VNi4Pt4 (space group I4/mmm, No. 139) by DFT-r2SCAN => average volume of vanadium atoms by Bader partitioning 8.6 Å³, average volume of nickel atoms by Bader partitioning 10.4 Å³, average volume of platinum atoms by Bader partitioning 16.6 Å³
Mg2GaPN4 (space group Pmn21, No. 31) by DFT-r2SCAN (remark: signs depend on the cell's orientation) => electronic contribution to the Pockels coefficient r13 -0.13 pm/V, electronic contribution to the Pockels coefficient r33 0.37 pm/V, electronic contribution to the Pockels coefficient r51 -0.14 pm/V, electronic contribution to the Pockels coefficient r23 -0.39 pm/V, electronic contribution to the Pockels coefficient r42 -0.37 pm/V
TiCrIr6 (space group P-6m2, No. 187) by DFT-r2SCAN => size of the spin moment per chromium atom with spin-orbit interaction included 2.03 μ_B
HfNbNiP (space group P21/m, No. 11) by DFT-r2SCAN => G 108 GPa, E-modulus 274 GPa, Poisson coefficient 0.27, crystallographic density D_x 9.83 g/cc, bulk modulus 197 GPa, universal elastic anisotropy (A_U) 0.26
ordered PtSe1.8Te0.2 (space group P1, No. 1), neutral Se-site vacancy (site 2 of 9), 30-atom simulation cell by DFT-HSE06 => density of states N(E) averaged over approximately E_F ± 0.4 eV 0.192 states/eV per atom
ZrCuSn2 (space group P4/nmm), (001) surface, ending in 2 Sn over Zr by DFT-r2SCAN => work function Φ 4.71 eV
BaZnO2 (space group Pnma, No. 62) by DFT-r2SCAN => single-axis rms displacement u_rms (Ba, 0 K) 0.037 angstrom, single-axis rms displacement u_rms (Zn, 0 K) 0.045 angstrom, single-axis rms displacement u_rms (O, 0 K) 0.060 angstrom
Ba8Pd2Pt (space group C2/m, No. 12) by DFT-r2SCAN => G 6.0 GPa, E-modulus 16.0 GPa, Poisson coefficient 0.33, crystallographic density D_x 4.83 g/cc, bulk modulus 15.2 GPa
RbSmO2 (space group R-3m, No. 166), Mg replacing Sm, optimal growth conditions for forming the defect by r2SCAN with HSE06 band edges (remark: further charges may be stable) => formation energy E_f of the defect with charge +2 for a Fermi level at the top of the valence band 0.51 eV, formation energy E_f of the defect with charge +1 for a Fermi level at the top of the valence band 1.32 eV, formation energy E_f of the defect with charge 0 for a Fermi level at the top of the valence band 1.98 eV, formation energy E_f of the defect with charge -1 for a Fermi level at the top of the valence band 3.25 eV
Ti2VO6 (space group P42/mnm, No. 136), double counting: following, bands: r2scan, kelvin: 600, wavelength: 633 by r2SCAN+DMFT at 600 K with no U on the anions, paramagnetic, at long wavelengths => DMFT refractive index n in the long-wavelength limit 2.93
LaAu (space group Cmcm, No. 63), (110) slab, top layer Au, then La by DFT-r2SCAN => scalar surface stress ½ Tr f (positive if tensile) 0.6 N/m
Co2Cu3In5 (space group P3m1, No. 156) by AM05 => calculated bandgap 0.00 eV